With r2SCAN, we obtain for Ca2PCl (space group R-3m) a total spin moment of 0.00 μB/formula unit. With r2SCAN, we obtain for K2BaO2 (space group I-42d) a total spin moment of 0.00 μB/formula unit. Calculations on CoCu7 (space group Fmmm) with PBEsol yield a total spin moment of 0.00 μB/formula unit. Calculations on gamma′-gallium selenide (space group R-3m) with HSE06+D3 yield a total spin moment of 0.00 μB/formula unit. With r2SCAN, we obtain for HfAg (space group Cmcm) (remark: the magnetic order is undecided) a total spin moment of 0.00 μB/formula unit. Calculations on C-type lutetium oxide with r2SCAN yield a total spin moment of 0.00 μB/formula unit. With r2SCAN, we obtain for Al16SiSb15 (space group I-43m) a total spin moment of 0.00 μB/formula unit. Calculations on FeSb (iron monoantimonide) (space group P63/mmc) with PBEsol (remark: other calculations of this phase find no net moment) yield a total spin moment of 1.33 μB/formula unit. With r²SCAN+rVV10, we obtain for β-NiGa a total spin moment of 0.00 μB/formula unit. Calculations on YPdGe (space group Pmmn) with r2SCAN yield a total spin moment of 0.00 μB/formula unit. Calculations on FePtNi6 (space group P4/mmm) with PBEsol yield a total spin moment of 6.66 μB/formula unit. With r²SCAN+rVV10, we obtain for Au3NbTe4 (space group Fmm2) a total spin moment of 0.00 μB/formula unit.